First-principles data

r2SCAN gives NiPtSi₂ in P4mm an interband contribution to ε_2 at 0.5 eV of 12, an interband contribution to ε_2 at 0.75 eV of 19, an interband contribution to ε_2 at 1 eV of 24, an interband contribution to ε_2 at 1.25 eV of 24, an interband contribution to ε_2 at 1.5 eV of 19 and an interband contribution to ε_2 at 2 eV of 21.
HSE06 predicts that the V_Ga-N_O associate in beta-Ga₂O₃ in C2/m (remark: N_O–v_Ga(-4) may not be converged; N_O–v_Ga can rearrange into a lower defect) has a (3−/4−) charge transition level above the VBM of 3.56 eV and a (3−/4−) charge transition level below the CBM of 0.63 eV.
r2SCAN + spin-orbit coupling predicts that C₂₁H₁₆O₃ in P2₁ has a band gap E_g including spin-orbit coupling (r2SCAN) of 2.84 eV.
r2SCAN+rVV10 predicts that hexagonal Ti₂GaC(0001) on top of cubic TiN(100) has a work of separation (WoS) of 3.05 J/m^2, a minimum interfacial distance of 2.12 Å and a contact potential of 1.97 eV.
GW (G0W0@PBEsol) gives Ga₂SeS in Cm (ε = -3% along [100], all other strain components zero) (remark: doubtful: the step to a band edge, which was taken from another method's bands, may not hold here) a calculated band gap of 1.84 eV.
CHGNet 0.3.0 (machine-learned potential) predicts that the (0001) face of PuCl₃ in P6₃/m (film 10.4 angstroms in thickness) has a surface formation energy of 0.15 J/m^2.
r2SCAN gives PrDyCrN₄ in P2₁/m a Pr 5d electron count per atom (filled states) of 1.4, an occupied Pr 5d band center relative to the valence band maximum of -2.52 eV, a Dy 5d electron count per atom (filled states) of 1.4, an occupied Dy 5d band center relative to the valence band maximum of -2.52 eV, a Cr 3d electron count per atom (filled states) of 4.1 and an occupied Cr 3d band center relative to the valence band maximum of -3.58 eV.
r2SCAN gives MAX-phase V₂GaN a Drude plasma frequency of 2.77 eV, a square root of the mean-square Fermi velocity of 2.24 ×10⁵ m/s, a λ × ρ_0 of 15.0 ×10⁻¹⁶ Ω m², a lowest Drude plasma frequency of 1.94 eV, a maximum Drude plasma frequency of 3.10 eV and a ρλ along the most favorable axis of 12.3 ×10⁻¹⁶ Ω m².
r2SCAN+U+rVV10 gives RbCrCl3 in C2/c an average Bader charge of Rb of 0.88 e, an average Bader charge of Cr of 1.36 e and an average Bader charge of Cl of -0.75 e.
r2SCAN predicts that Ta₂PdPt₉ in P4/mmm has an interband contribution to ε_2 at 0.5 eV of 44, an interband contribution to ε_2 at 0.75 eV of 33, an interband contribution to ε_2 at 1 eV of 44, an interband contribution to ε_2 at 1.25 eV of 53, an interband contribution to ε_2 at 1.5 eV of 47 and an interband contribution to ε_2 at 2 eV of 38.
r2SCAN+rVV10 and r2SCAN predicts that Se₂S in P1 has a position of the strongest Raman peak of 255 1/cm, an integrated intensity of the strongest Raman line as a percentage of the total of 25, a scattering efficiency per unit path length and solid angle of the strongest Raman peak of 4800 ×10⁻⁹ per cm per sr, a spectrally integrated Raman efficiency (all bands) of 19000 ×10⁻⁹ per cm per sr and an average high-frequency dielectric constant ε_∞ of 5.99.
r2SCAN gives CaLaY2 in R-3m an interband contribution to ε_2 at 3 eV of 6.3 and an interband contribution to ε_2 at 5 eV of 2.8.
r2SCAN predicts that NiSbP in P21/c has a zz component of the Ni electric-field-gradient tensor in its principal axis system of -0.76 ×10²¹ V/m², a (V_xx − V_yy)/V_zz at the Ni site of 0.76, an absolute value of the nuclear quadrupole coupling constant of nickel of 2.96 MHz, a frequency of the uppermost Ni NQR line of 1.62 MHz, a zz component of the Sb electric-field-gradient tensor in its principal axis system of 7.41 ×10²¹ V/m² and a (V_xx − V_yy)/V_zz at the Sb site of 0.65.
r2SCAN predicts that AuRh(SO₄)₂ in C2/m has an effective mass of holes in the b direction of 1.4 m0, a m_h* (2° from c) of 2.3 m0 and a hole effective mass at 2 degrees from the direction perpendicular to the bc plane of 47 m0.
r2SCAN + spin-orbit coupling gives C₃H₇ClN₈ in P1̄ a band gap E_g including spin-orbit coupling (r2SCAN) of 4.35 eV.
r2SCAN+rVV10 predicts that tetragonal ThOTe(001) on top of hexagonal AgCoO₂(101̄0) has a work of separation (WoS) of 0.39 J/m^2, a minimum interfacial distance of 3.13 Å and a potential step due to the interface dipole of -0.20 eV.